DFT results

formula & symmetry & system & theory & result \\
\hline
CaZrGeO$_{5}$ & P$\bar{1}$ & neutral O vacancy (V$_\text{O}$), site 2i at 0.28 0.37 0.6, O-rich & DFT-r2SCAN & unrelaxed formation energy 5.03 eV; change of net moment 0.0 μB \\
ScSiSe$_{3}$ & R$\bar{3}$ & neutral Se vacancy (V$_\text{Se}$), Se-rich & r2SCAN+rVV10 & unrelaxed formation energy 3.67 eV; change of net moment 0.0 μB \\
LaPrMgPb & F$\bar{4}$3m & neutral Pr vacancy (V$_\text{Pr}$), Pr-rich & DFT-r2SCAN & unrelaxed formation energy 1.39 eV \\
InAlAs2 & R3m & neutral Al vacancy, Al-rich & r2SCAN+rVV10 & unrelaxed formation energy 4.54 eV \\
Y$_{2}$Cu(SO$_{4}$)$_{2}$(TeO$_{3}$)$_{2}$ & P$\bar{1}$ & neutral S vacancy (V$_\text{S}$), S-rich & DFT-r2SCAN & unrelaxed formation energy 14.14 eV; change of net moment 0.0 μB \\
Y$_{2}$RuAu & P4/mmm & neutral Au vacancy (V$_\text{Au}$), Au-rich & DFT-r2SCAN & unrelaxed formation energy 1.71 eV; change of net moment 0.0 μB \\
ScInO$_{3}$ & R$\bar{3}$ & neutral Sc vacancy (V$_\text{Sc}$), Sc-rich & DFT-r2SCAN & unrelaxed formation energy 15.55 eV; change of net moment 1 μB \\
AgPS3 & C2/m & neutral P vacancy, P-rich & DFT-r2SCAN & unrelaxed formation energy 5.92 eV; change of net moment 1 μB \\
Sr$_{3}$V$_{2}$O$_{8}$ & R$\bar{3}$m & neutral vanadium vacancy (Vac$_\text{V}$), V-rich & DFT-r2SCAN & unrelaxed formation energy 17.27 eV; change of net moment 1 μB \\
SrCaPdO$_{3}$ & C2/m & neutral Sr vacancy (V$_\text{Sr}$), Sr-rich & DFT-r2SCAN & unrelaxed formation energy 8.01 eV \\
CaAg & Cmcm & neutral Ca vacancy, Ca-rich & DFT-r2SCAN & unrelaxed formation energy 2.05 eV; change of net moment 0.0 μB \\
YbOCl & R-3m & neutral Cl vacancy, Cl-rich & r2SCAN+rVV10 & unrelaxed formation energy 2.62 eV; change of net moment -1 μB \\
cation-ordered rock-salt Li$_{3}$NbO$_{4}$ & - & neutral Nb vacancy (V$_\text{Nb}$), Nb-rich & DFT-r2SCAN & unrelaxed formation energy 18.18 eV; change of net moment 1 μB \\
GaAl$_{3}$N$_{4}$ & Pmn2$_{1}$ & neutral Ga vacancy (V$_\text{Ga}$), Ga-rich & DFT-r2SCAN & unrelaxed formation energy 8.10 eV; change of net moment 3 μB \\
BaIrO$_{3}$ & C2/c & neutral O vacancy (V$_\text{O}$), site 8f at 0.28 0.24 0.74, O-rich & DFT-r2SCAN & unrelaxed formation energy 3.46 eV; change of net moment 0.0 μB \\
Mg$_{2}$TiIr$_{5}$B$_{2}$ & P4/mbm & neutral Ir vacancy (V$_\text{Ir}$), site 8j at 0.07 0.22 0.5, Ir-rich & DFT-r2SCAN & unrelaxed formation energy 2.83 eV; change of net moment 0.0 μB \\